* Zr4CoN5 in I4/m: PET-OMat-S (machine-learned potential) (remark: not the ground state) volume per atom 11.7 Å3/atom